With r2SCAN+U shifted to the HSE06 gap, we obtain for Li$_{3}$CrV$_{4}$O$_{8}$ [C2/m, #12] an onset of direct absorption at 10 per μm of 1.00 eV and an efficiency of an ideal solar cell 0.5 μm thick by direct absorption of 23.0 %.
Calculations on KMn(PO4)2 [P-1] with r2SCAN+U shifted to the HSE06 gap yield an onset of direct absorption at 10 per μm of 1.24 eV and an efficiency of an ideal solar cell 0.5 μm thick by direct absorption of 28.9 %.
With r2SCAN+rVV10 shifted to the HSE06 gap, we obtain for FrCdCl3 [Pm-3m] an onset of direct absorption at 10 per μm of 5.82 eV, a direct absorption at 589 nm of 0.00 per μm and an efficiency of an ideal solar cell 0.5 μm thick by direct absorption of 0.5 %.
Calculations on CaAgW$_{2}$O$_{8}$ [P$\bar{1}$, #2] with r2SCAN shifted to the HSE06 gap yield an onset of direct absorption at 10 per μm of 1.90 eV and an efficiency of an ideal solar cell 0.5 μm thick by direct absorption of 17.8 %.
Calculations on CsTaSiS$_{5}$ [P$\bar{1}$, #2] with r2SCAN+rVV10 shifted to the HSE06 gap yield an onset of direct absorption at 10 per μm of 1.94 eV and an efficiency of an ideal solar cell 0.5 μm thick by direct absorption of 28.1 %.
With r2SCAN shifted to the HSE06 gap+SOC, we obtain for Fr$_{2}$LiScF$_{6}$ [Fm$\bar{3}$m, #225] an onset of direct absorption at 10 per μm of 8.98 eV, a direct absorption at 589 nm of 0.00 per μm and an efficiency of an ideal solar cell 0.5 μm thick by direct absorption of 0.0 %.
With r2SCAN shifted to the HSE06 gap, we obtain for Na4OsO5 [I4] an onset of direct absorption at 10 per μm of 1.76 eV and an efficiency of an ideal solar cell 0.5 μm thick by direct absorption of 21.2 %.
With r2SCAN shifted to the HSE06 gap, we obtain for Ca$_{3}$In$_{2}$Ge$_{3}$O$_{12}$ garnet an onset of direct absorption at 10 per μm of 5.56 eV, a direct absorption at 589 nm of 0.00 per μm and an efficiency of an ideal solar cell 0.5 μm thick by direct absorption of 0.0 %.